Computed values

compound	symmetry	method	result
K2ReF6	P-3m1, No. 164	SevenNet-0+D3(BJ) (machine-learned potential)	unit-cell volume (Z = 1) 137.7 Å³
Ca4HfZr3S12	Pm, No. 6	MACE-MPA-0 (machine-learned potential)	unit-cell volume 440.9 Å³; number of formula units Z 1